Li3CrV2Se6 [C2/m] was studied in r²SCAN, where its electric field gradient Vzz at Cr equals 1.85 ×10²¹ V/m², its EFG asymmetry parameter η at the Cr site equals 0.69, its Cr NQCC (absolute value) equals 6.72 MHz, its max. NQR freq. (Cr) equals 3.62 MHz, its electric field gradient Vzz at V equals -2.49 ×10²¹ V/m² and its EFG asymmetry parameter η at the V site equals 0.49.
Within r²SCAN, rhombohedral Cu3 Dy1 S3 [#148] is found to have an electric field gradient Vzz at Cu of 1.49 ×10²¹ V/m², an EFG asymmetry parameter η at the Cu site of 0.29, a Cu NQCC (absolute value) of 7.92 MHz, a max. NQR freq. (Cu) of 4.02 MHz, an electric field gradient Vzz at S of 0.86 ×10²¹ V/m² and an EFG asymmetry parameter η at the S site of 0.41.
orthorhombic Fr2 O3 Pu1 [#36] was studied in r2SCAN+U, where its electric field gradient Vzz at Fr equals 9.27 ×10²¹ V/m² and its EFG asymmetry parameter η at the Fr site equals 0.85.
Within r2SCAN+rVV10, tetragonal Ir1 La1 Sb1 [#109] is found to have an electric field gradient Vzz at La of -7.55 ×10²¹ V/m², an EFG asymmetry parameter η at the La site of 0.74, a La NQCC (absolute value) of 37.6 MHz, a max. NQR freq. (La) of 7.59 MHz, an electric field gradient Vzz at Sb of -2.24 ×10²¹ V/m² and an EFG asymmetry parameter η at the Sb site of 0.92.
Within r2SCAN+rVV10, monoclinic Br6 In1 Rb5 [#12] is found to have an electric field gradient Vzz at In of -0.105 ×10²¹ V/m², an EFG asymmetry parameter η at the In site of 0.40, an In NQCC (absolute value) of 1.96 MHz and a max. NQR freq. (In) of 0.323 MHz.
RbSn2Br5 [I4/mcm] was studied in r2SCAN+rVV10, where its electric field gradient Vzz at Rb equals 0.77 ×10²¹ V/m², its EFG asymmetry parameter η at the Rb site equals 0.00, its Rb NQCC (absolute value) equals 2.47 MHz, its max. NQR freq. (Rb) equals 1.24 MHz, its electric field gradient Vzz at Sn equals 12.7 ×10²¹ V/m² and its EFG asymmetry parameter η at the Sn site equals 0.66.
Within r²SCAN, tetragonal Ga1 Pd5 Sb1 [#123] is found to have an electric field gradient Vzz at Ga of -0.96 ×10²¹ V/m², an EFG asymmetry parameter η at the Ga site of 0.00, a Ga NQCC (absolute value) of 3.99 MHz, a max. NQR freq. (Ga) of 1.99 MHz, an electric field gradient Vzz at Sb of -7.46 ×10²¹ V/m² and an EFG asymmetry parameter η at the Sb site of 0.00.
orthorhombic Cs1 Fe1 O4 [#62] was studied in r2SCAN+U, where its electric field gradient Vzz at Cs equals -3.85 ×10²¹ V/m², its EFG asymmetry parameter η at the Cs site equals 0.94, its Cs NQCC (absolute value) equals 0.319 MHz, its max. NQR freq. (Cs) equals 0.062 MHz, its electric field gradient Vzz at Fe equals 8.53 ×10²¹ V/m² and its EFG asymmetry parameter η at the Fe site equals 0.14.
V12NiGa3 [Pmmm] was studied in r²SCAN, where its electric field gradient Vzz at Ni equals -0.78 ×10²¹ V/m², its EFG asymmetry parameter η at the Ni site equals 0.02, its Ni NQCC (absolute value) equals 3.07 MHz and its max. NQR freq. (Ni) equals 1.54 MHz.
monoclinic Al11 La1 Pd1 [#12] was studied in r²SCAN, where its electric field gradient Vzz at La equals -1.84 ×10²¹ V/m², its EFG asymmetry parameter η at the La site equals 0.55, its La NQCC (absolute value) equals 9.17 MHz and its max. NQR freq. (La) equals 1.90 MHz.
tetragonal Cd1 Rb2 Se4 Sn1 [#121] was studied in r2SCAN+rVV10, where its electric field gradient Vzz at Rb equals 5.05 ×10²¹ V/m², its EFG asymmetry parameter η at the Rb site equals 0.34, its Rb NQCC (absolute value) equals 16.3 MHz, its max. NQR freq. (Rb) equals 8.30 MHz, its electric field gradient Vzz at Cd equals -5.25 ×10²¹ V/m² and its EFG asymmetry parameter η at the Cd site equals 0.00.
Within r2SCAN+U+rVV10, hexagonal Cl9 Cr2 Cs3 [#194] is found to have an electric field gradient Vzz at Cr of -0.14 ×10²¹ V/m², an EFG asymmetry parameter η at the Cr site of 0.08, a Cr NQCC (absolute value) of 0.507 MHz and a max. NQR freq. (Cr) of 0.254 MHz.
orthorhombic As1 O4 Rh1 [#65] was studied in r²SCAN, where its electric field gradient Vzz at Rh equals 2.42 ×10²¹ V/m², its EFG asymmetry parameter η at the Rh site equals 0.09, its electric field gradient Vzz at As equals -9.04 ×10²¹ V/m², its EFG asymmetry parameter η at the As site equals 0.32, its As NQCC (absolute value) equals 68.0 MHz and its max. NQR freq. (As) equals 34.6 MHz.
LaRh2Zn3 [P6/mmm] was studied in r²SCAN, where its electric field gradient Vzz at Zn equals 6.67 ×10²¹ V/m², its EFG asymmetry parameter η at the Zn site equals 0.32, its Zn NQCC (absolute value) equals 19.7 MHz and its max. NQR freq. (Zn) equals 5.79 MHz.
Within r²SCAN, trigonal C6 Mn2 N6 Ru1 [#162] is found to have an electric field gradient Vzz at Mn of 0.195 ×10²¹ V/m², an EFG asymmetry parameter η at the Mn site of 0.00, a Mn NQCC (absolute value) of 1.55 MHz, a max. NQR freq. (Mn) of 0.466 MHz, an electric field gradient Vzz at Ru of -2.93 ×10²¹ V/m² and an EFG asymmetry parameter η at the Ru site of 0.00.
Within r²SCAN, tetragonal Ba1 Cd1 F1 P1 [#129] is found to have an electric field gradient Vzz at Ba of 3.51 ×10²¹ V/m², an EFG asymmetry parameter η at the Ba site of 0.00, a Ba NQCC (absolute value) of 20.0 MHz, a max. NQR freq. (Ba) of 10.0 MHz, an electric field gradient Vzz at Cd of -1.03 ×10²¹ V/m² and an EFG asymmetry parameter η at the Cd site of 0.00.
Within r²SCAN, Y2Cu2Zn [P4/mbm] is found to have an electric field gradient Vzz at Y of 2.87 ×10²¹ V/m², an EFG asymmetry parameter η at the Y site of 0.46, an electric field gradient Vzz at Cu of 4.73 ×10²¹ V/m², an EFG asymmetry parameter η at the Cu site of 0.16, a Cu NQCC (absolute value) of 25.1 MHz and a max. NQR freq. (Cu) of 12.6 MHz.
Zr2V2GeSi [P4mm] was studied in r²SCAN, where its electric field gradient Vzz at V equals -0.19 ×10²¹ V/m², its EFG asymmetry parameter η at the V site equals 0.29, its V NQCC (absolute value) equals 0.238 MHz, its max. NQR freq. (V) equals 0.051 MHz, its electric field gradient Vzz at Ge equals -0.51 ×10²¹ V/m² and its EFG asymmetry parameter η at the Ge site equals 0.00.
Within r²SCAN, Li2PbSiSe3S [Cm] is found to have an electric field gradient Vzz at Li of 0.16 ×10²¹ V/m², an EFG asymmetry parameter η at the Li site of 0.15, a Li NQCC (absolute value) of 0.154 MHz, a max. NQR freq. (Li) of 0.078 MHz, an electric field gradient Vzz at Pb of 6.59 ×10²¹ V/m² and an EFG asymmetry parameter η at the Pb site of 0.79.
Within r²SCAN, tetragonal Cu2 Ga1 S4 Sr1 [#121] is found to have an electric field gradient Vzz at S of -9.82 ×10²¹ V/m², an EFG asymmetry parameter η at the S site of 0.01, a S NQCC (absolute value) of 16.5 MHz and a max. NQR freq. (S) of 8.24 MHz.
Within r²SCAN, rhombohedral H6 K2 O6 Sn1 [#148] is found to have an electric field gradient Vzz at K of -0.79 ×10²¹ V/m², an EFG asymmetry parameter η at the K site of 0.00, a K NQCC (absolute value) of 1.16 MHz, a max. NQR freq. (K) of 0.579 MHz, an electric field gradient Vzz at Sn of -2.20 ×10²¹ V/m² and an EFG asymmetry parameter η at the Sn site of 0.00.
Within r2SCAN+U, CaFeO2 [P-421m] is found to have an electric field gradient Vzz at Ca of 1.58 ×10²¹ V/m², an EFG asymmetry parameter η at the Ca site of 0.26, a Ca NQCC (absolute value) of 1.56 MHz, a max. NQR freq. (Ca) of 0.332 MHz, an electric field gradient Vzz at Fe of -0.65 ×10²¹ V/m² and an EFG asymmetry parameter η at the Fe site of 0.00.
Within r²SCAN, tetragonal Mn1 Pd9 Zr2 [#123] is found to have an electric field gradient Vzz at Zr of -0.10 ×10²¹ V/m², an EFG asymmetry parameter η at the Zr site of 0.00, a Zr NQCC (absolute value) of 0.420 MHz, a max. NQR freq. (Zr) of 0.126 MHz, an electric field gradient Vzz at Mn of 0.48 ×10²¹ V/m² and an EFG asymmetry parameter η at the Mn site of 0.00.
Within r2SCAN+rVV10, orthorhombic Hf1 Mn1 Se3 [#40] is found to have an electric field gradient Vzz at Mn of 1.87 ×10²¹ V/m², an EFG asymmetry parameter η at the Mn site of 0.29, a Mn NQCC (absolute value) of 14.9 MHz, a max. NQR freq. (Mn) of 4.40 MHz, an electric field gradient Vzz at Hf of 4.61 ×10²¹ V/m² and an EFG asymmetry parameter η at the Hf site of 0.16.
Within r²SCAN, tetragonal B2 Ni1 Ti2 [#127] is found to have an electric field gradient Vzz at Ti of -2.57 ×10²¹ V/m², an EFG asymmetry parameter η at the Ti site of 0.07, a Ti NQCC (absolute value) of 15.3 MHz, a max. NQR freq. (Ti) of 3.28 MHz, an electric field gradient Vzz at Ni of -6.31 ×10²¹ V/m² and an EFG asymmetry parameter η at the Ni site of 0.00.
Within r2SCAN+rVV10, monoclinic At4 Pb1 Sn1 [#10] is found to have an electric field gradient Vzz at Pb of -0.46 ×10²¹ V/m², an EFG asymmetry parameter η at the Pb site of 0.11, an electric field gradient Vzz at Sn of -0.143 ×10²¹ V/m² and an EFG asymmetry parameter η at the Sn site of 0.62.
Within r²SCAN, BaMgAg4In2 [R-3m] is found to have an electric field gradient Vzz at Ba of -3.05 ×10²¹ V/m², an EFG asymmetry parameter η at the Ba site of 0.00, a Ba NQCC (absolute value) of 17.4 MHz, a max. NQR freq. (Ba) of 8.70 MHz, an electric field gradient Vzz at Mg of 0.31 ×10²¹ V/m² and an EFG asymmetry parameter η at the Mg site of 0.00.
Within r²SCAN, Y3Mg2Ni2 [Cmmm] is found to have an electric field gradient Vzz at Ni of 3.55 ×10²¹ V/m² and an EFG asymmetry parameter η at the Ni site of 0.47.
Within r²SCAN, tetragonal Ag2 Zn1 Zr3 [#123] is found to have an electric field gradient Vzz at Ag of -1.39 ×10²¹ V/m², an EFG asymmetry parameter η at the Ag site of 0.00, an electric field gradient Vzz at Zn of -0.21 ×10²¹ V/m², an EFG asymmetry parameter η at the Zn site of 0.00, a Zn NQCC (absolute value) of 0.611 MHz and a max. NQR freq. (Zn) of 0.183 MHz.
tetragonal Ge4 Ir1 Pt1 [#141] was studied in r²SCAN, where its electric field gradient Vzz at Ge equals -4.25 ×10²¹ V/m², its EFG asymmetry parameter η at the Ge site equals 0.97, its Ge NQCC (absolute value) equals 20.1 MHz and its max. NQR freq. (Ge) equals 3.08 MHz.
monoclinic Cl6 Cs1 Ge2 Na1 [#15] was studied in r2SCAN+rVV10, where its electric field gradient Vzz at Cs equals 7.30 ×10²¹ V/m², its EFG asymmetry parameter η at the Cs site equals 0.21, its Cs NQCC (absolute value) equals 0.606 MHz, its max. NQR freq. (Cs) equals 0.129 MHz, its electric field gradient Vzz at Na equals -1.02 ×10²¹ V/m² and its EFG asymmetry parameter η at the Na site equals 0.29.
Within r²SCAN, Ta2AlB6 [P6/mmm] is found to have an electric field gradient Vzz at Ta of 7.15 ×10²¹ V/m², an EFG asymmetry parameter η at the Ta site of 0.00, a Ta NQCC (absolute value) of 548 MHz, a max. NQR freq. (Ta) of 118 MHz, an electric field gradient Vzz at Al of 0.79 ×10²¹ V/m² and an EFG asymmetry parameter η at the Al site of 0.00.